Calculated properties

PBE+D3 run on cubic AgLiS (space group F-43m, cubic) finished: mean atomic volume = 17 Å3/atom
SevenNet-0 (machine-learned potential) run on rhombohedral NaInO₂ (space group R-3m, rhombohedral), ε_[0001] = -1.5%, uniaxial finished: mean atomic volume = 13 Å3/atom